First-principles data

Crystal & Space group & Case & observed & Theory & Debye characteristic temperature from elastic data [K] \\
\hline
VPdAl2 & P4/mmm & - & - & GGA-PBEsol & 457.8 \\
Al$_{7}$N$_{2}$P$_{5}$ & R3m & - & - & GGA-PBEsol & 539.8 \\
CsRb$_{3}$Au$_{4}$O$_{4}$ & Imm2 & - & - & r²SCAN & 150.2 \\
AlP & Cmc2$_{1}$ & - & AlP (F-43m): Debye temperature = 687 K (300 K) & PET-OMAD-S (machine-learned potential) & 502.5 \\
Cd$_{2}$HgZnS$_{4}$ & P-4m2 & - & - & DFT-LDA & 226.5 \\
Ra$_{2}$YSbO$_{6}$ & Fm-3m & - & - & GGA-PBEsol & 421.7 \\
BaSr$_{2}$Y & P4/mmm & - & - & GGA-PBEsol & 143.1 \\
HfNbC2 & Pmmn & - & - & GGA-PBEsol & 640.7 \\
Ca$_{2}$MnS$_{3}$ & P-3m1 & at the lattice parameters of Ca$_{2}$MgS$_{3}$ & - & r²SCAN & 433.6 \\
NiMgGa & Amm2 & - & - & GGA-PBEsol & 375.6 \\
Ga$_{4}$AlAs$_{5}$ & Imm2 & - & - & PET-OMat-S (machine-learned potential) & 327.9 \\
BaZn2Si & Pmmn & - & - & PET-OMat-S (machine-learned potential) & 267.1 \\
MgWSe4 & P2/c & - & - & GGA-PBEsol & 200.0 \\
TiAg & P4/mmm & - & - & SG4 & 296.5 \\
Sr2CaNBi & P4/mmm & - & - & GGA-PBEsol & 304.0 \\
MgSnSiO$_{5}$ & Cc & - & - & GGA-PBEsol & 561.0 \\
CaMgIn$_{4}$O$_{8}$ & Pm & - & - & GGA-PBEsol & 335.9 \\
Mg$_{4}$ZnSe$_{5}$ & I-4m2 & - & - & GGA-PBEsol & 244.5 \\
LaIrRhPt3 & Imma & - & - & GGA-PBEsol & 310.3 \\
Zr2NbMo5 & C2/m & - & - & GGA-PBEsol & 344.8 \\
CaSc$_{3}$ & P-6m2 & - & - & GGA-PBEsol & 306.0 \\
LaRuPbSi & P2$_{1}$/m & - & - & r²SCAN & 278.4 \\
CuInSe$_{2}$ & P3m1 & - & CuInSe2 (chalcopyrite, I-42d): Debye temperature = 221.9 K & N12 & 208.5 \\
Sr4Se2BrCl3 & Cm & - & - & GGA-PBEsol & 176.5 \\
RbAcS$_{2}$ & P6$_{3}$/mmc & - & - & GGA-PBEsol & 209.9 \\
ZrTaAg$_{8}$ & C2/m & - & - & r²SCAN & 234.6 \\
CdHgV$_{2}$O$_{6}$ & P1 & - & - & rev-vdW-DF2 & 218.7 \\
AgCu8 & R-3 & - & - & PET-OMat-S (machine-learned potential) & 299.4 \\
Li$_{2}$CdSnS$_{3}$Se & Cm & - & - & GGA-PBEsol & 234.9 \\
In$_{4}$PAsBi$_{2}$ & Amm2 & - & - & GGA-PBEsol & 172.7 \\
CaCu$_{2}$In & Pmma & - & - & GGA-PBEsol & 283.8 \\
RbCdInI$_{6}$ & P312 & - & - & GGA-PBEsol & 88.82 \\